| compound | symmetry | functional | result |
|---|---|---|---|
| FePd6Sb | P4/mmm | DFT-r2SCAN | shear modulus 58.6 GPa; Young's modulus E 158 GPa; Poisson's coefficient ν 0.35; ρ 11.1 g cm⁻³; bulk modulus (K) 174 GPa; universal elastic anisotropy (A_U) 0.43 |
| C13H18N2O7 | P1, triclinic | r2SCAN+rVV10 | shear modulus 6.9 GPa; Young's modulus E 18.1 GPa; Poisson's coefficient ν 0.31; ρ 1.52 g cm⁻³; bulk modulus (K) 14.6 GPa; universal elastic anisotropy (A_U) 3.9 |
| AgSb2F12 | P-1, triclinic | r2SCAN+rVV10 | shear modulus 10.5 GPa; Young's modulus E 27.6 GPa; Poisson's coefficient ν 0.31; ρ 4.69 g cm⁻³; bulk modulus (K) 23.4 GPa; universal elastic anisotropy (A_U) 2.1 |
| LuFe6Ge6 | P6/mmm | DFT-r2SCAN | shear modulus 84.7 GPa; Young's modulus E 209 GPa; Poisson's coefficient ν 0.23; ρ 8.59 g cm⁻³; bulk modulus (K) 131 GPa; universal elastic anisotropy (A_U) 0.31 |
| La3Zn8In3 | Immm, orthorhombic | DFT-r2SCAN | shear modulus 37.6 GPa; Young's modulus E 95.1 GPa; Poisson's coefficient ν 0.27; ρ 7.15 g cm⁻³; bulk modulus (K) 67.3 GPa; universal elastic anisotropy (A_U) 0.69 |
| Na2AsH | I4mm, tetragonal | DFT-r2SCAN | shear modulus 11.5 GPa; Young's modulus E 29.3 GPa; Poisson's coefficient ν 0.27; ρ 2.34 g cm⁻³; bulk modulus (K) 21.0 GPa; universal elastic anisotropy (A_U) 1.0 |
| LaSc3Te6 | P21/m, monoclinic | r2SCAN+rVV10 | shear modulus 26 GPa; Young's modulus E 68 GPa |
| LaRhIn5 | P4/mmm, tetragonal | DFT-r2SCAN | shear modulus 42 GPa; Young's modulus E 105 GPa |
| Mn3B | Cmcm, orthorhombic | DFT-r2SCAN | shear modulus 117 GPa; Young's modulus E 261 GPa |
| Sc4Ni2In5 | Pbam | DFT-r2SCAN | shear modulus 46 GPa; Young's modulus E 116 GPa |
| Ca3Ni2O6 | I4/mmm, tetragonal | DFT-r2SCAN | shear modulus 67 GPa; Young's modulus E 175 GPa |
| SrZrP2 | R-3m, rhombohedral | DFT-r2SCAN | shear modulus 54.8 GPa; Young's modulus E 134 GPa; Poisson's coefficient ν 0.22; ρ 4.32 g cm⁻³; bulk modulus (K) 81.0 GPa; universal elastic anisotropy (A_U) 0.67 |
| Sc6In2O | P-3m1, trigonal | r2SCAN+rVV10 | shear modulus 57 GPa; Young's modulus E 139 GPa |
| Ca2Ni3CuP4 | P-4m2, tetragonal | DFT-r2SCAN | shear modulus 59.5 GPa; Young's modulus E 153 GPa; Poisson's coefficient ν 0.29; ρ 5.04 g cm⁻³; bulk modulus (K) 120 GPa; universal elastic anisotropy (A_U) 0.18 |
| LaRhAl6 | P4/mmm, tetragonal | DFT-r2SCAN | shear modulus 56.7 GPa; Young's modulus E 141 GPa; Poisson's coefficient ν 0.25; ρ 4.35 g cm⁻³; bulk modulus (K) 93.7 GPa; universal elastic anisotropy (A_U) 0.03 |
| Cs3RbPb2Sn2 | C2, monoclinic | r2SCAN+rVV10 | shear modulus 5 GPa; Young's modulus E 13 GPa |
| MgS | P63mc, hexagonal | DFT-r2SCAN | shear modulus 21 GPa; Young's modulus E 57 GPa |
| YRuGa4 | Pmma, orthorhombic | DFT-r2SCAN | shear modulus 53.0 GPa; Young's modulus E 136 GPa; Poisson's coefficient ν 0.29; ρ 7.30 g cm⁻³; bulk modulus (K) 106 GPa; universal elastic anisotropy (A_U) 0.41 |
| MgZrIrIn | F-43m, cubic | DFT-r2SCAN | shear modulus 54.5 GPa; Young's modulus E 145 GPa; Poisson's coefficient ν 0.33; ρ 9.78 g cm⁻³; bulk modulus (K) 140 GPa; universal elastic anisotropy (A_U) 2.9 |
| Ca7GeN6 | Pbcn, orthorhombic | DFT-r2SCAN | shear modulus 55.4 GPa; Young's modulus E 136 GPa; Poisson's coefficient ν 0.23; ρ 3.33 g cm⁻³; bulk modulus (K) 83.6 GPa; universal elastic anisotropy (A_U) 0.19 |
| Sc3IrIn2Al3 | P-62m | DFT-r2SCAN | shear modulus 59.7 GPa; Young's modulus E 148 GPa; Poisson's coefficient ν 0.24; ρ 6.04 g cm⁻³; bulk modulus (K) 92.5 GPa; universal elastic anisotropy (A_U) 0.24 |
| Y3Rh2Ga9 | Immm, orthorhombic | DFT-r2SCAN | shear modulus 67.0 GPa; Young's modulus E 167 GPa; Poisson's coefficient ν 0.24; ρ 7.41 g cm⁻³; bulk modulus (K) 108 GPa; universal elastic anisotropy (A_U) 0.33 |
| Zn5Be4Fe3Si6O24 | P1, triclinic | r2SCAN+U | shear modulus 53 GPa; Young's modulus E 140 GPa |
| VMoO2 | Pc, monoclinic | r2SCAN+U+rVV10 | shear modulus 66 GPa; Young's modulus E 175 GPa |